Calculated properties

- Mn<sub>5</sub>Si<sub>3</sub>O<sub>12</sub> garnet: revPBE volume of the unit cell (Z = 8) 1746 Å³
- Al<sub>31</sub>SbN<sub>32</sub> (space group P-43m): r2SCAN volume of the unit cell (64 atoms) 682.2 Å³
- AgPt<sub>2</sub>Ga (space group I4/mmm): PBEsol volume of the unit cell (Z = 2) 120.6 Å³
- Y<sub>4</sub>N<sub>3</sub> (space group Pm-3m): PET-MAD-S 1.6 (machine-learned potential) volume of the unit cell 119.7 Å³, number of formula units Z 1
- RbH<sub>3</sub>C<sub>4</sub>O<sub>4</sub>Cl<sub>4</sub> (space group P-1): HSE06+D3 volume of the unit cell 505.6 Å³, number of atoms in the cell 32
- HfO<sub>2</sub> (space group Pa-3): MACE-MPA-0 (machine-learned potential) volume of the unit cell 138.2 Å³, number of formula units Z 4, volume per atom 11.52 Å³
- SrCuZnGa<sub>2</sub> (space group I-4m2): vdW-DF-cx volume of the unit cell 192.3 Å³, number of formula units Z 2
- KCdAcCl6 (space group P-31c): r2SCAN+rVV10 volume of the unit cell 572.0 Å³, number of formula units Z 2
- SiGeO<sub>4</sub> (space group I-4m2): PBEsol volume of the unit cell 114.8 Å³, number of formula units Z 2
- HfZrO<sub>4</sub> (space group P-4m2): HSE06 volume of the unit cell 66.60 Å³, number of atoms in the cell 6
- Na<sub>3</sub>LiC<sub>2</sub>O<sub>6</sub> (space group Cm): PBE volume of the unit cell 290.4 Å³, number of formula units Z 2
- AcIr<sub>2</sub>Be<sub>2</sub> (space group Fddd): PBE volume of the unit cell (Z = 8) 704.8 Å³
- Ni<sub>3</sub>Al<sub>5</sub> (space group C2/m): PBEsol volume of the unit cell 208.4 Å³, number of atoms in the cell 16
- NbCr<sub>5</sub> (space group Cmmm): PET-OMat-S (machine-learned potential) volume of the unit cell 152.8 Å³, number of formula units Z 2, volume per atom 12.73 Å³
- Ca<sub>2</sub>ZrGeO<sub>6</sub> (space group Amm2): PBEsol volume of the unit cell (20 atoms) 255.2 Å³
- SiSn (space group Fm-3m): GFN1-xTB (tight binding) volume of the unit cell 156.9 Å³, number of formula units Z 4, volume per atom 19.61 Å³
- Mg<sub>6</sub>Ga<sub>2</sub>N (space group Fm-3m): SCAN+rVV10 volume of the unit cell 626.6 Å³, number of atoms in the cell 36
- delafossite CuInO<sub>2</sub> (space group R-3m): PBE volume of the unit cell (hexagonal axes, Z = 3) 170.6 Å³
- LiRuGe (space group R-3m): r2SCAN volume of the unit cell (hexagonal axes, 18 atoms) 301.1 Å³
- AlSiGeNbO<sub>8</sub> (space group I-4m2): LDA volume of the unit cell (24 atoms) 237.6 Å³
- tetragonal ZrO<sub>2</sub>: AM05 volume of the unit cell 67.03 Å³, number of atoms in the cell 6
- SnPtTe<sub>4</sub> (space group C2/m): optB88-vdW volume of the unit cell (Z = 2) 362.6 Å³
- ScAlSn (space group I4/mmm): LDA volume of the unit cell (Z = 4) 237.4 Å³, volume per atom 19.79 Å³
- In<sub>3</sub>GaAs<sub>3</sub>Bi (space group P4/mmm): BEEF-vdW volume of the unit cell (8 atoms) 209.4 Å³
- Pb2TiVO6 (space group I4mm): PBEsol volume of the unit cell (20 atoms) 260.4 Å³
- Hf<sub>3</sub>Rh<sub>3</sub>SiGe<sub>2</sub> (space group P-6): r2SCAN volume of the unit cell (Z = 1) 145.7 Å³
- Cs3KAu2P2 (space group Pm): HSE06 volume of the unit cell 274.3 Å³, number of formula units Z 1
- Ca<sub>2</sub>BCN (space group Cm): r2SCAN volume of the unit cell (Z = 2) 144.0 Å³
- Ni<sub>6</sub>AlSn<sub>2</sub> (space group P-62m): PBE volume of the unit cell 122.4 Å³, number of atoms in the cell 9
- HfZrNb<sub>2</sub>Se<sub>8</sub> (space group P2/m): rev-vdW-DF2 volume of the unit cell (12 atoms) 276.5 Å³
- NiZnAs (space group F-43m): LDA volume of the unit cell (12 atoms) 170.5 Å³
- MgIr<sub>5</sub>Be<sub>2</sub>B<sub>2</sub> (space group Cmmm): r2SCAN volume of the unit cell (Z = 2) 238.8 Å³